DFT results

Calculations on FeScO3 (Pnma) with r2SCAN+U yield an E_hull of 49 meV per atom and a density of 4.79 g/cc.
With r²SCAN, we obtain for PdSnS (Pca21) a highest LO frequency of the IR-active modes of 318 cm⁻¹.
Calculations on holes in La2HfN2S2 (I4/mmm) with r2SCAN + SOC (remark: The undoped crystal's own electrons and holes change the coefficient by 10 μV/K or more up to 10¹⁸ per cm³ at 900 K, and the second set's often at heavier doping and lower temperature too. Those values hang on the gap, and on giving electrons and holes the same relaxation time. r2SCAN usually makes a gap too narrow. HSE06 gives these bands a gap of 1.62 eV) yield a Seebeck coefficient S at T = 900 K and doping concentration 1e+18 cm⁻³ of 562 μV K⁻¹, a Seebeck coefficient S at T = 900 K and doping concentration 1e+19 cm⁻³ of 387 μV K⁻¹, a Seebeck coefficient S at T = 900 K and doping concentration 1e+20 cm⁻³ of 199 μV K⁻¹ and a Seebeck coefficient S at T = 900 K and doping concentration 1e+21 cm⁻³ of 79 μV K⁻¹.
Calculations on the (010) surface of Cd3Tl2Sb3 (C2/m) (ending in Cd3Tl2Sb3 over Cd3Tl2Sb3, from the bulk band edges) with r2SCAN+rVV10 yield a surface IP of 4.49 eV.
Calculations on CaNi2Zn3 (P6/mmm) with r²SCAN yield a room-temperature resistivity of 17.0 uOhm cm.
Calculations on Ti2Pd9Bi (P4/mmm) with r²SCAN (remark: metallic, and in good metals electrons carry most of the heat) yield a Pugh's ratio B/G of 2.73, a longitudinal acoustic velocity of 4.75 km s⁻¹, a transverse speed of sound of 2.36 km s⁻¹, an average sound velocity of 2.64 km s⁻¹, a Θ_D of 315 K and a minimum lattice thermal conductivity of 0.84 W m⁻¹ K⁻¹.
Calculations on LiMg2TcN4 (Pmn21) with r²SCAN yield an E_hull of 0.0 meV per atom, a cohesive energy of the solid of 4.50 eV per atom and a density of 3.48 g/cc.
With HSE06, we obtain for BaAgCu2F8 (I-4) a calculated E_g (one spin channel) of 2.71 eV.
With SevenNet-l3i5+D3(BJ) (machine-learned potential), we obtain for Cd2HfO4 (C2/m) an isotropic shear modulus μ (Hill approximation) of 31.93 GPa, a Young's modulus (Voigt–Reuss–Hill average) of 85.62 GPa, a ν (Hill average) of 0.341, an aggregate compressional wave velocity V_P of 4.027 km s⁻¹, a shear sound speed (polycrystalline) of 1.980 km s⁻¹ and a Debye temperature from elastic constants of 277.2 K.
With r²SCAN, we obtain for Ruddlesden-Popper SrSm2Al2O7 an rms vibrational amplitude of strontium along a single axis at T = 0 K of 0.038 Å, an rms vibrational amplitude of samarium along a single axis at T = 0 K of 0.030 Å, an rms vibrational amplitude of aluminum along a single axis at T = 0 K of 0.042 Å and an rms vibrational amplitude of oxygen along a single axis at T = 0 K of 0.055 Å.
With HSE06, we obtain for wurtz-stannite MgCu2SiSe4 a calculated E_g^dir of 2.154 eV.
With r2SCAN+rVV10 with HSE06 band edges, we obtain for Fm-3m CeO2(110) on Pnma CaTiO3(001) a VBM of CeO2 relative to CaTiO3 of 0.96 eV and a CBM of CeO2 relative to CaTiO3 of 0.51 eV.
Calculations on the (100) surface of ScAlGe (C2/m) (12.3 Å film) with GGA-PBEsol yield a surface formation energy of 1.15 J/m^2.
Calculations on Ba2TeBr2F (Ibam) with r2SCAN+rVV10 yield a DOS at E_F of 0.17 per eV per atom.
With r2SCAN+rVV10, we obtain for N-Nb2O5 (C2/m) (-3.6% biaxial strain in the (001) plane) a strain energy per atom of 42.52 meV per atom and a mean biaxial stress (tension positive) of -13.36 GPa.
With r2SCAN with HSE06 band edges, we obtain for an In substitutional on Cd in Cd3O2S (Cc) (at (0, 0.08, 0) on Wyckoff site 4a, growth optimized to form this defect) (remark: further charges may be stable; Its formation energy is below zero at every Fermi level, so either the crystal takes up this defect in bulk, or a competing phase that would limit it isn't listed) a formation energy (charge +1, Fermi level at VBM) of -1.47 eV and a formation energy (charge 0, Fermi level at VBM) of -0.34 eV.
With r²SCAN, we obtain for the diamond(111)/VSi2 interface a specific interfacial energy of 3.38 J/m^2.
Calculations on WMoNiB2 (Imm2) with r²SCAN yield an optical dielectric constant (real part, 633 nm) of 5.9 and an imaginary part of the dielectric function at 633 nm of 27.
With r²SCAN, we obtain for MgO (Ibam) a C11 of 151 GPa, a C12 of 125 GPa, a C13 of 67.7 GPa, a C22 of 207 GPa, a C23 of 83.0 GPa and a C33 of 276 GPa.
With r²SCAN, we obtain for Co2AgZn9 (P4/mmm) a d(log moment)/d(log volume) of 1.46 and a bulk modulus (K) of 113 GPa.
With r²SCAN, we obtain for LaPt2P2 (P4/nmm) an ω_p of 3.81 eV, a root-mean-square Fermi velocity of 6.41 ×10⁵ m/s, an electrical resistivity times electron MFP of 22.5 ×10⁻¹⁶ Ω m², a ħω_p,min of 2.66 eV, a maximum plasma frequency of 4.27 eV and a best-axis ρλ of 17.6 ×10⁻¹⁶ Ω m².
Calculations on Rb2PdCl3F (Amm2) with r2SCAN+rVV10 yield a conduction-band effective mass of 1.30 m0.
Calculations on Rb2BiSbO4 (C2) (-3% uniaxial strain along [100]) with GGA-PBEsol (remark: without LO-TO splitting) yield a top zone-centre optical mode of 587 cm⁻¹.
Calculations on Li3Mn2Br8 (C2/m) with r2SCAN+U+rVV10 yield a Mn–Br nearest-neighbor distance of 2.44 Å and a Li–Br nearest-neighbor distance of 2.69 Å.
With r²SCAN, we obtain for Sc2ZrO(010) (Cmmm) (Sc termination above ZrO) a surface formation energy of 1.87 J/m^2.
With r2SCAN+U, we obtain for NiCo(TeO3)2 (C2) (T = 300 K) a median v_g of heat-carrying phonons along the κ_max direction of 1.8 km s⁻¹ and a median τ_ph (heat carriers, highest-κ direction) of 7.9 ps.
With r2SCAN+U, we obtain for MnZrNbO6 (P42nm) a largest sphere-integrated spin magnetic moment of 3.39 μ_B and a relative energy of the lowest-lying non-altermagnetic spin structure (lowest altermagnet taken as zero) of -11 meV per magnetic atom.
Calculations on (HfO2)0.787(Al2O3)0.124(ZrO2)0.09 glass with r2SCAN+rVV10 (remark: a learned potential made the glass; this method failed its lab check; its conductivities tend to be low) yield an Allen-Feldman thermal conductivity at 600 K of 0.987 W m⁻¹ K⁻¹.
Calculations on Ni3MoO4(TeO3)2 (P212121) with r2SCAN+U yield a Mo–O nearest-neighbor distance of 1.71 Å, a Te–O nearest-neighbor distance of 1.88 Å and a Ni–O nearest-neighbor distance of 1.98 Å.
With r2SCAN+rVV10, we obtain for orthorhombic Ag2BaSnS4(001) covered by body-centered tetragonal In(110) a minimum interfacial distance of 2.73 Å and an interface dipole potential step ΔV of -0.387 eV.
With SCAN+rVV10, we obtain for Cu8Pb (I4/mmm) (remark: doubtful: it includes the strain energy of another functional's geometry) a formation energy per atom of 0.13 eV per atom.
Calculations on HgIn4P4Se (R3m) with HSE06 yield a calculated E_g^dir of 1.029 eV and a harmonic average of the effective mass of holes over crystal directions of 0.192 m0.